Simulation summary

Q: What does DFT (r2SCAN) give for monoclinic Co₄IrS₈ [C2/m]?
A: The elastic constant C46 is -1.3 GPa.